Calculated properties

DFT-r2SCAN run on yttrium aluminum nitride Y₃AlN₂ (space group P6₃/mmc) finished: magnitude of e²qQ/h at the N site = 0.156 MHz, highest nuclear quadrupole resonance frequency of nitrogen = 0.117 MHz
DFT-r2SCAN run on Sc₆AsP₃S₂ (space group C2/m) finished: magnitude of e²qQ/h at the S site = 0.538 MHz, highest nuclear quadrupole resonance frequency of sulfur = 0.295 MHz
DFT-r2SCAN run on ScZrRuCu (space group P4mm) finished: magnitude of e²qQ/h at the Zr site = 8.62 MHz, highest nuclear quadrupole resonance frequency of zirconium = 2.58 MHz, Ru-site V_zz = 3.23 ×10²¹ V/m², (V_xx − V_yy)/V_zz at the Ru site = 0.00, magnitude of e²qQ/h at the Ru site = 36.0 MHz, highest nuclear quadrupole resonance frequency of ruthenium = 10.8 MHz
DFT-r2SCAN run on RuNiLa₂B₂N₂ (space group P4̄m2) finished: magnitude of e²qQ/h at the N site = 0.211 MHz, highest nuclear quadrupole resonance frequency of nitrogen = 0.192 MHz
DFT-r2SCAN run on Zn₂Ir₂RuMgY₃ (space group Amm2) finished: magnitude of e²qQ/h at the Ru site = 47.2 MHz, highest nuclear quadrupole resonance frequency of ruthenium = 13.0 MHz, Zn-site V_zz = -2.40 ×10²¹ V/m², (V_xx − V_yy)/V_zz at the Zn site = 0.46, magnitude of e²qQ/h at the Zn site = 7.08 MHz, highest nuclear quadrupole resonance frequency of zinc = 2.04 MHz
DFT-r2SCAN run on Mg-In-Ga compound MgIn₂Ga₃ (space group C2/c) finished: magnitude of e²qQ/h at the In site = 69.5 MHz, highest nuclear quadrupole resonance frequency of indium = 11.3 MHz
r2SCAN+U run on yttrium actinium plutonium oxide YAcPuO₆ (space group P3̄1c) finished: magnitude of e²qQ/h at the O site = 2.20 MHz, highest nuclear quadrupole resonance frequency of oxygen = 0.643 MHz
DFT-r2SCAN run on Sc-Pt-Zn-Ga compound Sc₄PtZnGa₂ (space group R3̄m) finished: magnitude of e²qQ/h at the Ga site = 0.534 MHz, highest nuclear quadrupole resonance frequency of gallium = 0.267 MHz
DFT-r2SCAN run on Au2GeBi (space group Pmmn) finished: magnitude of e²qQ/h at the Bi site = 101 MHz, highest nuclear quadrupole resonance frequency of bismuth = 16.2 MHz
DFT-r2SCAN run on Hf-Mn-Zn compound HfMnZn₄ (space group F4̄3m) finished: magnitude of e²qQ/h at the Mn site = 14.0 MHz, highest nuclear quadrupole resonance frequency of manganese = 4.21 MHz, Zn-site V_zz = 1.02 ×10²¹ V/m², (V_xx − V_yy)/V_zz at the Zn site = 0.08, magnitude of e²qQ/h at the Zn site = 3.02 MHz, highest nuclear quadrupole resonance frequency of zinc = 0.904 MHz
DFT-r2SCAN run on Sr-Au-Al compound SrAu₄Al (space group Cmcm) finished: magnitude of e²qQ/h at the Al site = 6.98 MHz, highest nuclear quadrupole resonance frequency of aluminum = 1.87 MHz
r2SCAN+rVV10 run on barium bismuth arsenide Ba₂BiAs (space group Cmcm) finished: magnitude of e²qQ/h at the Bi site = 1202 MHz, highest nuclear quadrupole resonance frequency of bismuth = 200 MHz, As-site V_zz = 25.8 ×10²¹ V/m², (V_xx − V_yy)/V_zz at the As site = 0.06, magnitude of e²qQ/h at the As site = 194 MHz, highest nuclear quadrupole resonance frequency of arsenic = 97.0 MHz
DFT-r2SCAN run on ZrAu3Zn (space group C2/m) finished: magnitude of e²qQ/h at the Zn site = 5.99 MHz, highest nuclear quadrupole resonance frequency of zinc = 1.64 MHz
DFT-r2SCAN run on barium praseodymium scandium oxide BaPr₂Sc₂O₇ (space group P4₂/mnm) finished: magnitude of e²qQ/h at the Sc site = 12.7 MHz, highest nuclear quadrupole resonance frequency of scandium = 2.68 MHz
DFT-r2SCAN run on SrLa2ThN4 (space group Fmm2) finished: magnitude of e²qQ/h at the La site = 12.9 MHz, highest nuclear quadrupole resonance frequency of lanthanum = 2.58 MHz, Th-site V_zz = -36.5 ×10²¹ V/m², (V_xx − V_yy)/V_zz at the Th site = 0.17, magnitude of e²qQ/h at the Th site = 2743 MHz, highest nuclear quadrupole resonance frequency of thorium = 818 MHz
DFT-r2SCAN run on Sr-Ca-Zn compound Sr₂CaZn (space group I4/mmm) finished: magnitude of e²qQ/h at the Zn site = 1.35 MHz, highest nuclear quadrupole resonance frequency of zinc = 0.405 MHz
DFT-r2SCAN run on Mg2Ni3Ge (space group P63/mmc) finished: magnitude of e²qQ/h at the Ni site = 9.32 MHz, highest nuclear quadrupole resonance frequency of nickel = 5.03 MHz, Ge-site V_zz = -9.05 ×10²¹ V/m², (V_xx − V_yy)/V_zz at the Ge site = 0.00, magnitude of e²qQ/h at the Ge site = 42.9 MHz, highest nuclear quadrupole resonance frequency of germanium = 7.14 MHz
r2SCAN+rVV10 run on strontium gallium antimonide SrGaSb (space group Pnma) finished: magnitude of e²qQ/h at the Ga site = 23.1 MHz, highest nuclear quadrupole resonance frequency of gallium = 12.2 MHz, Sb-site V_zz = 28.8 ×10²¹ V/m², (V_xx − V_yy)/V_zz at the Sb site = 0.29, magnitude of e²qQ/h at the Sb site = 378 MHz, highest nuclear quadrupole resonance frequency of antimony = 112 MHz
r2SCAN+rVV10 run on rubidium copper chromium sulfide Rb₂CuCrS₄ (space group Fddd) finished: magnitude of e²qQ/h at the Cu site = 16.0 MHz, highest nuclear quadrupole resonance frequency of copper = 8.04 MHz, Cr-site V_zz = -1.41 ×10²¹ V/m², (V_xx − V_yy)/V_zz at the Cr site = 0.61, magnitude of e²qQ/h at the Cr site = 5.12 MHz, highest nuclear quadrupole resonance frequency of chromium = 2.71 MHz
r2SCAN+U+rVV10 run on manganese aluminum bromide MnAlBr₆ (space group C2/m) finished: magnitude of e²qQ/h at the Al site = 6.07 MHz, highest nuclear quadrupole resonance frequency of aluminum = 1.81 MHz
r2SCAN+rVV10 run on niobium palladium telluride Nb₂PdTe₆ (space group C2/m) finished: magnitude of e²qQ/h at the Nb site = 28.9 MHz, highest nuclear quadrupole resonance frequency of niobium = 4.79 MHz
DFT-r2SCAN run on cesium sodium silver fluoride CsNaAgF₆ (space group C2) finished: magnitude of e²qQ/h at the Na site = 2.03 MHz, highest nuclear quadrupole resonance frequency of sodium = 1.09 MHz, Ag-site V_zz = -19.3 ×10²¹ V/m², (V_xx − V_yy)/V_zz at the Ag site = 0.02
r2SCAN+rVV10 run on RbCsGeSe₂S (space group C2/m) finished: magnitude of e²qQ/h at the Rb site = 8.94 MHz, highest nuclear quadrupole resonance frequency of rubidium = 4.47 MHz, Ge-site V_zz = -8.03 ×10²¹ V/m², (V_xx − V_yy)/V_zz at the Ge site = 0.83, magnitude of e²qQ/h at the Ge site = 38.1 MHz, highest nuclear quadrupole resonance frequency of germanium = 5.98 MHz
DFT-r2SCAN run on TiMnGa5 (space group P4/mmm) finished: magnitude of e²qQ/h at the Mn site = 7.24 MHz, highest nuclear quadrupole resonance frequency of manganese = 2.17 MHz